Calculated properties

At the r2SCAN level, Al on Si's site next to interstitial Li in α-quartz SiO2 (P3221) (remark: some electrons of Al_Si–Li_i(-2) may be the host's own) shows a metastable transition level above valence band (-1/-2) of 6.25 eV.
At the r2SCAN with spin–orbit coupling level, electrons in tetragonal ZrOTe (P4/nmm) (remark: The undoped crystal's own electrons and holes change the coefficient by 10 μV/K or more up to 10¹⁸ per cm³ at 600 K and up to 10²⁰ at 900 K, and the second set's often at heavier doping and lower temperature too. Those values, of which some even have their sign reversed, hang on the gap, and on giving electrons and holes the same relaxation time. r2SCAN usually makes a gap too narrow. HSE06 gives these bands a gap of 1.04 eV) shows a Seebeck coefficient at 600 K (doping 1e+18 per cm³) of -447 μV/K, a Seebeck coefficient at 600 K (doping 1e+19 per cm³) of -538 μV/K, a Seebeck coefficient at 600 K (doping 1e+20 per cm³) of -346 μV/K and a Seebeck coefficient at 600 K (doping 1e+21 per cm³) of -165 μV/K.
According to r2SCAN, monoclinic Ba₃Sr₂Pd₂ (C2/m) has an elastic constant (C44) of 7.4 GPa, an elastic constant (C55) of 5.8 GPa, an elastic constant (C66) of 8.0 GPa, an elastic constant (C15) of 1.7 GPa, an elastic constant (C25) of -2.4 GPa and an elastic constant (C35) of 1.9 GPa.
At the r2SCAN level, orthorhombic Sr₂ZnInO₅ (Cmc2₁) shows a mean Bader basin volume (Sr) of 15.6 Å³, a mean Bader basin volume (Zn) of 9.8 Å³, a mean Bader basin volume (In) of 12.2 Å³ and a mean Bader basin volume (O) of 13.8 Å³.
According to r2SCAN with HSE06 band edges, a substitutional N impurity at the O site in monoclinic Ca₂PtSnO₆ (P2₁/c) (site multiplicity 4, Wyckoff letter e, coordinates 0.14 0.2 0.45) has a transition level above valence band (0/-1) of 1.85 eV and a transition level below conduction band (0/-1) of 0.91 eV.
At the r2SCAN level, tetragonal Sc₄RuAg (P4/mmm) shows a mean Bader charge (Sc) of 0.97 e, a mean Bader charge (Ru) of -2.28 e and a mean Bader charge (Ag) of -1.61 e.
According to r2SCAN, orthorhombic CuGeON (Pmc2₁) (evaluated at temperature T = 300 K) has a lattice thermal conductivity (a) of 28 W/(m K), a lattice thermal conductivity (b) of 22 W/(m K) and a lattice thermal conductivity (c) of 24 W/(m K).
At the r2SCAN level, V3Cr2Fe (P4/mmm) shows an elastic constant (C11) of 291 GPa, an elastic constant (C12) of 53.7 GPa, an elastic constant (C13) of 49.3 GPa, an elastic constant (C33) of 314 GPa, an elastic constant (C44) of 67.2 GPa and an elastic constant (C66) of 68.4 GPa.
At the r2SCAN level, triclinic Li₄MnVAs₃O₁₂ (P1) shows a shear modulus (Hill average) of 36.22 GPa, a Young's modulus (Hill average) of 94.09 GPa, a largest spin moment on one atom of 4.335 μB, a Poisson's ratio (Hill average) of 0.299, a longitudinal speed of sound in a polycrystal of 5.931 km/s and a transverse speed of sound in a polycrystal of 3.178 km/s.
At the r2SCAN+rVV10 level, monoclinic Ba₄GeI₄ (C2/m) shows a mean phonon frequency (Ba) of 78 cm-1, a mean phonon frequency (Ge) of 117 cm-1 and a mean phonon frequency (I) of 61 cm-1.
At the r2SCAN+rVV10 level, Pt(111) on Nb2O5(111) (B-type pentoxide structure) (remark: this method failed a lab check: a work of adhesion's change between two substrates) shows a work of separation of 0.99 J/m², a work of adhesion (at most twice the metal's surface energy) of 0.99 J/m² and a contact angle of 122 degrees.
At the r2SCAN+rVV10 level, ZnGeP₂(110) (I4̄2d) on a CuInS₂(110) (I4̄2d) substrate shows a work of separation of 1.62 J/m², a shortest distance across of 2.24 Å and an interface dipole of 0.12 eV.
At the GFN1-xTB (tight binding) level, trigonal GaAl₃As₃Sb (P3m1) ((0001) in-plane biaxial strain of -2.4%) (remark: without LO-TO splitting) shows a highest zone-center phonon of 412 cm⁻¹.
At the r2SCAN with HSE06's shift level, amorphous As15Ge14Se51Te20 (remark: a learned potential made the glass) shows a refractive index at 1550 nm of 2.926.
At the HSE06 level, Li6Cu4Be5TiSn4S20 (I-4) shows a density of 3.30 g/cm³.
At the r2SCAN level, monoclinic CaLa₂RhO₆ (P2₁/c) shows a magnetic moment of 0.10 μB per atom.